Simulation summary

According to DFT-r2SCAN, Sc₃BiN (Cmcm) has a unit cell volume of 391.4 Å³ and a number of formula units Z of 4.
According to r2SCAN+rVV10, Rh₂InAl (P4/mmm) has a unit cell volume of 58.84 Å³ and a number of formula units Z of 1.
At the SevenNet-0 (machine-learned potential) level, Zn₄S₃Te (Cm) shows a unit cell volume of 358.4 Å³ and a number of formula units Z of 2.
According to DFT-r2SCAN, half-Heusler HfRhAs (F4̄3m) has a unit cell volume of 219.8 Å³ and a number of formula units Z of 4.
At the DFT-PBEsol level, YbNi₄As₂ (P4₂/mnm) shows a unit cell volume of 188.6 Å³ and a number of atoms in the cell of 14.
According to optB88-vdW, CuAl (P-6m2) has a unit cell volume (2 atoms) of 27.95 Å³.
According to DFT-PBE, EuMgSi (Pnma) has a unit cell volume (12 atoms) of 284.0 Å³ and a volume per atom of 23.67 Å³.
At the r2SCAN+D4 level, As2Te2Se (R-3m) shows a unit cell volume (hexagonal axes) of 402.4 Å³ and a number of atoms in the cell of 15.
At the DFT-PBEsol level, CoPd (R3̄m) shows a unit cell volume (hexagonal axes) of 76.44 Å³ and a number of atoms in the cell of 6.
At the DFT-PBEsol level, RbAgSiF6 (P312) shows a unit cell volume of 156.2 Å³ and a number of formula units Z of 1.
At the DFT-r2SCAN level, YAlIn₂N₄ (Pmm2) shows a unit cell volume (8 atoms) of 97.84 Å³.
According to SevenNet-0 (machine-learned potential), CdZnSi₂O₆ (C2/c) has a unit cell volume (40 atoms) of 473.2 Å³.
At the WC level, InGa₅PAs₅ (Cm) shows a unit cell volume (Z = 2) of 567.2 Å³ and a volume per atom of 23.63 Å³.
At the SevenNet-0 (machine-learned potential) level, Ba₃Ca₃BiSb₂H₃ (R32) shows a unit cell volume (hexagonal axes, 36 atoms) of 1078 Å³ and a volume per atom of 29.95 Å³.
At the DFT (LDA) level, NbAgCoNi₃ (R3m) shows a unit cell volume (hexagonal axes, 18 atoms) of 213.7 Å³.
According to DFT-HSE06, δ-AuSn (P6₃/mmc) has a unit cell volume (4 atoms) of 92.05 Å³.
At the MACE-MPA-0 (machine-learned potential) level, TiTa2Mn3 (P4/mmm) shows a unit cell volume of 84.00 Å³, a number of atoms in the cell of 6 and a volume per atom of 14.00 Å³.
According to r2SCAN+rVV10, zinc-blende mercuric telluride has a unit cell volume of 277.9 Å³, a number of formula units Z of 4 and a volume per atom of 34.74 Å³.
According to DFT-HSE06, Ta2O5 (Immm) has a unit cell volume (Z = 4) of 558.3 Å³.
At the PET-OMat-S (machine-learned potential) level, ZrPtSi (Pnma) shows a unit cell volume of 198.4 Å³, a number of formula units Z of 4 and a volume per atom of 16.53 Å³.
According to SevenNet-l3i5 (machine-learned potential), Sr₂ScReO₆ (Fm3̄m) has a unit cell volume (40 atoms) of 531.5 Å³ and a volume per atom of 13.29 Å³.
According to SevenNet-l3i5 (machine-learned potential), Pd₄SiGe₃ (Pmm2) has a unit cell volume of 165.8 Å³ and a number of atoms in the cell of 8.
At the DFT-r2SCAN level, MgZr₂Ir₃ (P4/mmm) shows a unit cell volume (6 atoms) of 102.0 Å³ and a volume per atom of 17.00 Å³.
According to DFT-r2SCAN, BaRu₂B₂ (I4/mmm) has a unit cell volume (10 atoms) of 180.8 Å³.